Simulation summary

Formula	Space group	Functional	Result
tetragonal Fe2NiPt	P4/mmm, no. 123	DFT (PBEsol)	unit cell volume (4 atoms) 48.55 Å³
β-BeO	-	r²SCAN+D3(BJ)	unit cell volume 56.32 Å³; number of formula units Z 4; volume per atom 7.040 Å³
orthorhombic MgCoAl4	Pmma, no. 51	r2SCAN meta-GGA	unit cell volume (12 atoms) 192.4 Å³
Ti2CN	Cmmm	GFN1-xTB (tight binding)	unit cell volume (Z = 6) 228.8 Å³
monoclinic Nb6Cr	C2/m, no. 12	N12	unit cell volume 235.4 Å³; number of atoms in the cell 14; volume per atom 16.81 Å³
rhombohedral InReS3	R3, no. 146	r²SCAN+rVV10	unit cell volume (hexagonal axes, 90 atoms) 2218 Å³
fcc Ca	Fm-3m	AM05	unit cell volume 165.2 Å³; number of atoms in the cell 4
rhombohedral TlRuF6	R-3m, no. 166	r2SCAN meta-GGA	unit cell volume (hexagonal axes) 386.2 Å³; number of formula units Z 3